Calculated properties

[DFT (r2SCAN)] perovskite terbium scandate, at a temperature of 600 K: wavenumber below which vibrational modes carry 50% of the heat current = 59 cm^-1, wavenumber below which vibrational modes carry 90% of the heat current = 337 cm^-1